Calculations on cubic Ba₆FNSn₂ (space group No. 225) with r²SCAN+rVV10 yield an Im ε_inter at ħω = 0.5 eV of 13, an Im ε_inter at ħω = 0.75 eV of 12, an Im ε_inter at ħω = 1 eV of 11, an Im ε_inter at ħω = 1.25 eV of 10, an Im ε_inter at ħω = 1.5 eV of 9.8 and an Im ε_inter at ħω = 2 eV of 13. Calculations on tetragonal AuBa₂Ge₄Zn₃ (space group No. 115) with r2SCAN meta-GGA yield an Im ε_inter at ħω = 3 eV of 15 and an Im ε_inter at ħω = 5 eV of 7.0. With r2SCAN meta-GGA, we obtain for orthorhombic Pd₆Si₆Sr (space group No. 72) an Im ε_inter at ħω = 0.5 eV of 34, an Im ε_inter at ħω = 0.75 eV of 35, an Im ε_inter at ħω = 1 eV of 40, an Im ε_inter at ħω = 1.25 eV of 30, an Im ε_inter at ħω = 1.5 eV of 25 and an Im ε_inter at ħω = 2 eV of 19. With r2SCAN meta-GGA, we obtain for tetragonal GaGePt₂Sr (space group No. 129) an Im ε_inter at ħω = 3 eV of 6.9 and an Im ε_inter at ħω = 5 eV of 4.6. Calculations on tetragonal B₂Nb₂Ru (space group No. 128) with r2SCAN meta-GGA yield an Im ε_inter at ħω = 3 eV of 23 and an Im ε_inter at ħω = 5 eV of 14. With r2SCAN meta-GGA, we obtain for orthorhombic CaIn₄Rh₂Y (space group No. 38) an Im ε_inter at ħω = 3 eV of 14 and an Im ε_inter at ħω = 5 eV of 7.0. With r2SCAN meta-GGA, we obtain for Zr4Bi2Sb (space group I-42d) an Im ε_inter at ħω = 3 eV of 12 and an Im ε_inter at ħω = 5 eV of 11. With r2SCAN meta-GGA, we obtain for tetragonal CoSc₄Zr (space group No. 123) an Im ε_inter at ħω = 0.5 eV of 46, an Im ε_inter at ħω = 0.75 eV of 42, an Im ε_inter at ħω = 1 eV of 37, an Im ε_inter at ħω = 1.25 eV of 28, an Im ε_inter at ħω = 1.5 eV of 19 and an Im ε_inter at ħω = 2 eV of 15.